Task: estimate the SOGGA result for t-lanthanum vanadate (+2% uniaxial strain along [100], other dimensions held).
Answer: strain energy 3.061 meV/atom and uniaxial stress (tension positive) 3.521 GPa

Q: What does LDA give for the Si_Sn^{×} defect in hexagonal ordered Nb2CSi0.5Sn0.5 [P-6m2, no. 187] (32-atom cell, from the pure elements) (remark: doubtful: it includes the strain energy of another functional's geometry)?
A: The defect formation energy is 0.35 eV.